According to r2SCAN+rVV10, TaAs₂(201̄) [C2/m]/HoTl(100) [Pm3̄m] has a work of separation of 3.41 J/m², a shortest distance across of 2.68 Å and a contact potential of 1.86 eV.
At the r2SCAN+rVV10 level, MgI₂(0001) [P3̄m1]/MoS₂(0001) [P6₃/mmc] shows a work of separation of 0.225 J/m², a shortest distance across of 3.69 Å and an interface dipole of -0.111 eV.
At the r2SCAN+rVV10 level, Mo₂B(001) [I4/mcm]/Ge(100) [Fd3̄m] (remark: this method failed a lab check: work of separation) shows a work of separation of 3.53 J/m².
At the r2SCAN+rVV10 level, Ag₂GeO₃(011) [P2₁2₁2₁]/BN(110) [F4̄3m] shows a work of separation of 1.31 J/m², a shortest distance across of 1.51 Å and an interface dipole of -2.53 eV.
At the r2SCAN+rVV10 level, the LiNbO₃(112̄0)/Ir(001) interface (remark: this method failed a lab check: a work of adhesion's change between two substrates) shows a work of separation of 1.62 J/m², a work of adhesion (at most twice the metal's surface energy) of 1.62 J/m² and a contact angle of 123 degrees.
According to r2SCAN+rVV10, Ti₃AlC(100) [Pm3̄m]/MgO(100) [Fm3̄m] (remark: this method failed a lab check: work of separation) has a work of separation of 2.33 J/m².
According to r2SCAN+rVV10, La₂Pd₂O₅(100) [P4₂/m]/WSe₂(0001) [P6₃/mmc] has a work of separation of 0.40 J/m², a shortest distance across of 2.98 Å and an interface dipole of -0.12 eV.
According to r2SCAN+rVV10, CuAl(001) [C2/m]/CsO(011) [Immm] (remark: this method failed a lab check: work of separation) has a work of separation of 0.45 J/m².
At the r2SCAN+rVV10 level, NaBr(110) [Fm3̄m]/K₂PtCl₄(201) [P4/mmm] shows a work of separation of 0.231 J/m², a shortest distance across of 2.78 Å and an interface dipole of 0.0501 eV.
According to r2SCAN+rVV10, P4/mmm MnGa(110) on P-3m1 CaMg2Sb2(0001) (remark: this method failed a lab check: work of separation) has a work of separation of 1.14 J/m².
According to r2SCAN+rVV10, the MoN(0001)/CuAu(101) interface has a work of separation of 2.27 J/m², a work of adhesion (at most twice the metal's surface energy) of 2.27 J/m² and a spacing of 1.49 Å.
At the r2SCAN+rVV10 level, ZrO₂(111̄) [P2₁/c]/V₂O₅(001) [P2₁/m] shows a work of separation of 0.52 J/m², a shortest distance across of 2.32 Å and an interface dipole of -0.31 eV.